- Al5As4P in I-4: DFT (PBEsol) conventional cell volume (20 atoms) 447.9 Å³
- monoclinic FeSbSe in P2_1/c: r2SCAN meta-GGA cell volume V 215.5 Å³, number of atoms in the cell 12
- gamma-cobalt orthosilicate: HSE06 hybrid DFT conventional cell volume (Z = 8) 538.7 Å³
- tetragonal Hf4AgPd3Cu4 in I4mm: DFT (PBEsol) cell volume 378.8 Å³, number of formula units Z 2
- tetragonal Cu2CdTiTe4 in P-42m: r2SCAN+rVV10 cell volume V (Z = 1) 227.9 Å³, volume per atom 28.49 Å³
- Nb4CN3 in Amm2: r2SCAN meta-GGA cell volume V 176.0 Å³, number of formula units Z 2, volume per atom 11.00 Å³
- rhombohedral MgAuCl3 in R-3: PET-OMAD-S (machine-learned potential) cell volume V (hexagonal axes, Z = 6) 723.8 Å³, volume per atom 24.13 Å³
- monoclinic PbAl4O7 in C2/c: r2SCAN meta-GGA unit cell volume 636.0 Å³, number of atoms in the cell 48